* IrYSi3 [I4mm]: r2SCAN volume 17.1 Å³/atom
* film of NiAl(110) on HoNiSb(110): r2SCAN+rVV10 (remark: this method failed a lab check: work of separation) work of separation 2.06 J/m²
* beta-MoSi2 [P6222]: r2SCAN (remark: may be too low, without LO-TO splitting) highest phonon frequency 459 cm-1
* ZrAc2CaO6 [P21/c]: r2SCAN mean Bader basin volume (Ca) 11.1 Å³, mean Bader basin volume (Ac) 21.7 Å³, mean Bader basin volume (Zr) 9.9 Å³, mean Bader basin volume (O) 14.8 Å³
* Sn3TeSe2 [Immm]: HSE06 theoretical band gap with spin-orbit coupling 0.16 eV
* BaCu4TiO17P4 [P4212], temp. 600 K: r2SCAN lattice thermal conductivity (a) 2.0 W/(m K), lattice thermal conductivity (b) 2.0 W/(m K), lattice thermal conductivity (c) 1.2 W/(m K)
* ZnCdHg [I4mm]: r2SCAN shear modulus 11 GPa, Young's modulus 32 GPa
* Co2ZrSiC [Cmcm]: r2SCAN volume 12.0 Å³/atom
* Ga3Rh2Ca3 [Pnma]: r2SCAN states at the Fermi level per eV per atom of its element (Ca 3d) 0.33, states at the Fermi level per eV per atom of its element (Rh 4d) 0.43, states at the Fermi level per eV per atom of its element (Ga 4s) 0.030, states at the Fermi level per eV per atom of its element (Ga 4p) 0.57
* RhRu3Zr4 [Pmmm]: r2SCAN electrons per atom (filled shells, Zr 4d) 2.9, band centre from the Fermi level (filled shells, Zr 4d) -3.11 eV, electrons per atom (filled shells, Ru 4d) 7.4, band centre from the Fermi level (filled shells, Ru 4d) -2.93 eV, electrons per atom (filled shells, Rh 4d) 8.3, band centre from the Fermi level (filled shells, Rh 4d) -3.42 eV
* amorphous (SiO2)0.667(Na2O)0.233(K2O)0.1: r2SCAN+rVV10 (remark: a learned potential made the glass; the cells have voids) density 2.37 g/cm³
* CuRuAl2 [Fm-3m]: PBEsol lowest optical phonon at the zone centre (negative if imaginary) 155.7 cm⁻¹, electron-phonon coupling constant λ 0.348, electrons' mean free path at 300 K 9.549 nm